First-principles data

Crystal & Symmetry & Theory & Remark & Result \\
\hline
MgGeAs$_{2}$(101) (I$\bar{4}$2d)/AgGaSe$_{2}$(101) (I$\bar{4}$2d), fit 2 & - & HSE06 & this method missed its lab check & valence offset (film less substrate) 0.40 eV; conduction offset (film less substrate) 0.53 eV \\
ScHf4NbSi4 & P4/m & r2SCAN & - & site moments (Sc) 0.15 μB; site moments (Hf) 0.05 μB \\